Calculated properties

crystal	space group	case	functional	remark	result
Y2WO6	P2/c	holes	HSE06 + spin-orbit coupling	The holes are so heavy that they may hop rather than move in bands, which the calculation assumes	S at carrier concentration 1e+18 cm⁻³ and T = 300 K 738 μV/K; S at carrier concentration 1e+19 cm⁻³ and T = 300 K 539 μV/K; S at carrier concentration 1e+20 cm⁻³ and T = 300 K 342 μV/K; S at carrier concentration 1e+21 cm⁻³ and T = 300 K 150 μV/K
TiBa₂Se₂S₂	I4/mmm	electrons as charge carriers	HSE06 + spin-orbit coupling	-	S at carrier concentration 1e+18 cm⁻³ and T = 300 K -440 μV/K; S at carrier concentration 1e+19 cm⁻³ and T = 300 K -242 μV/K; S at carrier concentration 1e+20 cm⁻³ and T = 300 K -64 μV/K